First-principles data

- NiPd4Zn5 (P4/mmm): DFT (r2SCAN) (remark: elastically unstable) elastic tensor component C11 158 GPa, elastic tensor component C12 185 GPa, elastic tensor component C13 140 GPa, elastic tensor component C33 220 GPa, elastic tensor component C44 85.3 GPa, elastic tensor component C66 97.0 GPa
- CaY3Pt8 (P3m1): DFT (r2SCAN) elastic tensor component C11 273 GPa, elastic tensor component C12 126 GPa, elastic tensor component C13 110 GPa, elastic tensor component C33 276 GPa, elastic tensor component C44 26.9 GPa, elastic tensor component C14 -2.1 GPa
- Ag4SbSe5 (I4/m): DFT (r2SCAN) elastic tensor component C11 98.4 GPa, elastic tensor component C12 48.6 GPa, elastic tensor component C13 48.1 GPa, elastic tensor component C33 139 GPa, elastic tensor component C44 18.7 GPa, elastic tensor component C66 23.1 GPa
- Fe3Ni7 (C2/m): DFT (r2SCAN) elastic tensor component C44 134 GPa, elastic tensor component C55 69.2 GPa, elastic tensor component C66 139 GPa, elastic tensor component C15 26.3 GPa, elastic tensor component C25 8.1 GPa, elastic tensor component C35 -24.2 GPa
- ZnWO4 (P2/c): DFT (r2SCAN) elastic tensor component C46 -5.4 GPa
- CsYbTe4 (P4/nbm): r2SCAN+rVV10 elastic tensor component C11 56.1 GPa, elastic tensor component C12 27.6 GPa, elastic tensor component C13 14.1 GPa, elastic tensor component C33 44.1 GPa, elastic tensor component C44 12.4 GPa, elastic tensor component C66 37.5 GPa
- Sr2SiTe2S2 (P21/m): r2SCAN+rVV10 elastic tensor component C46 -1.3 GPa
- inverse perovskite Ca3SnO: DFT (r2SCAN) elastic tensor component C11 122 GPa, elastic tensor component C12 29.7 GPa, elastic tensor component C44 55.9 GPa
- CaSnS2 (P21/m): r2SCAN+rVV10 elastic tensor component C46 -0.7 GPa
- CuBSeS (I212121): DFT (r2SCAN) elastic tensor component C11 159 GPa, elastic tensor component C12 78.1 GPa, elastic tensor component C13 81.2 GPa, elastic tensor component C22 171 GPa, elastic tensor component C23 87.2 GPa, elastic tensor component C33 157 GPa
- C3H5N5O (P21/c): r2SCAN+rVV10 elastic tensor component C11 41.6 GPa, elastic tensor component C12 16.1 GPa, elastic tensor component C13 16.9 GPa, elastic tensor component C22 89.9 GPa, elastic tensor component C23 13.7 GPa, elastic tensor component C33 24.1 GPa
- MgCo3FeO8 (C2/m): r2SCAN+U elastic tensor component C44 48.0 GPa, elastic tensor component C55 43.1 GPa, elastic tensor component C66 112 GPa, elastic tensor component C35 -0.7 GPa
- Sr2MgZn2 (C2/c): DFT (r2SCAN) elastic tensor component C46 -3.5 GPa
- Ca2Cu3Si (Cm): DFT (r2SCAN) elastic tensor component C11 101 GPa, elastic tensor component C12 41.1 GPa, elastic tensor component C13 34.5 GPa, elastic tensor component C22 153 GPa, elastic tensor component C23 39.1 GPa, elastic tensor component C33 105 GPa
- NbN2F5 (Imm2): r2SCAN+rVV10 elastic tensor component C44 9.9 GPa, elastic tensor component C55 7.6 GPa, elastic tensor component C66 0.4 GPa
- Cs2Be2S3 (C2/c): r2SCAN+rVV10 elastic tensor component C46 4.3 GPa
- BaMnPtO6 (P312): DFT (r2SCAN) elastic tensor component C11 202 GPa, elastic tensor component C12 107 GPa, elastic tensor component C13 58.7 GPa, elastic tensor component C33 114 GPa, elastic tensor component C44 34.4 GPa, elastic tensor component C15 -16.0 GPa
- Ba2AlTe4 (P21/m): r2SCAN+rVV10 elastic tensor component C11 42.3 GPa, elastic tensor component C12 14.0 GPa, elastic tensor component C13 22.6 GPa, elastic tensor component C22 78.5 GPa, elastic tensor component C23 15.8 GPa, elastic tensor component C33 48.2 GPa
- SiS2 (P21/c): r2SCAN+rVV10 elastic tensor component C46 -4.3 GPa
- Ag5BS4 (Pmmn): DFT (r2SCAN) elastic tensor component C44 18.1 GPa, elastic tensor component C55 26.3 GPa, elastic tensor component C66 17.2 GPa
- Ca2Cr2N3 (C2/m): DFT (r2SCAN) elastic tensor component C46 6.9 GPa
- Sc4Mg3Ga (P4/mmm): DFT (r2SCAN) elastic tensor component C11 80.2 GPa, elastic tensor component C12 44.9 GPa, elastic tensor component C13 50.9 GPa, elastic tensor component C33 64.1 GPa, elastic tensor component C44 66.3 GPa, elastic tensor component C66 53.4 GPa
- DyPo (Fm-3m): r2SCAN+rVV10 elastic tensor component C11 161 GPa, elastic tensor component C12 13.9 GPa, elastic tensor component C44 1.3 GPa
- VO2 (Pnma): r2SCAN+U elastic tensor component C11 10.8 GPa, elastic tensor component C12 -18.9 GPa, elastic tensor component C13 -5.9 GPa, elastic tensor component C22 127 GPa, elastic tensor component C23 47.9 GPa, elastic tensor component C33 45.1 GPa